Computed values

CsMnSn$_{2}$Cl$_{8}$ (space group P$\bar{1}$)
functional: r2SCAN+U+rVV10
electron m* at 11° relative to [10$\bar{1}$]: 5.5 m0
electron m* at 20° relative to [110]: 7.5 m0
electron m* at 11° relative to [1$\bar{1}$1]: 41 m0